Computed values

PBEsol+DMFT run on VMo₃Se₈ (Pmm2, no. 25), S-on-Se substitution (S_Se) (site 2 of 4), 12.5% S finished: largest lasting magnetic moment of any d shell in the paramagnetic regime = 0.338 μB, instantaneous d-shell moment (maximum over sites) = 1.829 μB
PBEsol+DMFT run on CuNiSb₂ (P-3m1, no. 164) finished: largest lasting magnetic moment of any d shell in the paramagnetic regime = 0.028 μB, instantaneous d-shell moment (maximum over sites) = 0.957 μB, quasiparticle mass enhancement 1/Z = 1.087
PBEsol+DMFT run on Mn4Co8SnPb3 (Pm-3m), +0.8% uniaxial strain along [001] finished: largest lasting magnetic moment of any d shell in the paramagnetic regime = 3.623 μB, instantaneous d-shell moment (maximum over sites) = 3.755 μB
PBEsol+DMFT run on RhBiF₆ (R-3, no. 148) finished: largest lasting magnetic moment of any d shell in the paramagnetic regime = 0.027 μB, instantaneous d-shell moment (maximum over sites) = 0.795 μB
PBEsol+DMFT run on Ni₄ZrHf₂P₄ (I-42m, no. 121) finished: largest lasting magnetic moment of any d shell in the paramagnetic regime = 0.050 μB, instantaneous d-shell moment (maximum over sites) = 0.972 μB, quasiparticle mass enhancement 1/Z = 1.165
PBEsol+DMFT run on Mn₂C (I4/mcm, no. 140) finished: largest lasting magnetic moment of any d shell in the paramagnetic regime = 1.090 μB, instantaneous d-shell moment (maximum over sites) = 2.287 μB, quasiparticle mass enhancement 1/Z = 2.397
PBEsol+DMFT run on Bi₂ZnTi₆ (P-62m, no. 189) finished: largest lasting magnetic moment of any d shell in the paramagnetic regime = 0.223 μB, instantaneous d-shell moment (maximum over sites) = 1.713 μB, quasiparticle mass enhancement 1/Z = 1.291
PBEsol+DMFT run on NiS₂ (P6₃mc, no. 186), -2.4% uniaxial strain along [11-20] finished: largest lasting magnetic moment of any d shell in the paramagnetic regime = 0.059 μB, instantaneous d-shell moment (maximum over sites) = 1.111 μB, quasiparticle mass enhancement 1/Z = 1.104